| compound | symmetry | method | result |
|---|---|---|---|
| TiKS2 | P-3m1 | WC | minimum optical phonon frequency ω_min at the Γ point (imaginary modes negative) 116.6 cm-1 |
| HfTl2F6 | F-43m | DFT (r2SCAN) | total magnetic moment per atom 0.00 μ_B/atom |
| Sr2CoTiO6 | Fm-3m | r2SCAN+U | atomic volume 11.2 Å^3/atom |
| Rb5Co2S6 | C2/m | DFT (r2SCAN) | total magnetic moment per atom 0.00 μ_B/atom |
| Pb2GeSiO6 | R-3 | r2SCAN+rVV10 | total magnetic moment per atom 0.00 μ_B/atom |
| MoCsAsO6 | Pnma | hybrid DFT (HSE06) | calculated Eg^dir 3.50 eV |
| AlInMgF6 | F-43m | DFT (r2SCAN) | formation energy per atom -3.32 eV per atom |
| BiTlTe2 | R-3m | rev-vdW-DF2 | atomic volume 36.2 Å^3/atom |